First-principles data

crystal, method, minimum distance across the interface d_min [Å], interface dipole [eV]
Fddd TiSi2(010) on P-3m1 Ge2Sb2Te5(0001), r2SCAN+rVV10, 2.81, -0.01
film of tetragonal Ni₃P(110) on monoclinic Zn₂V₂O₇(021), r2SCAN+rVV10, 1.86, -0.751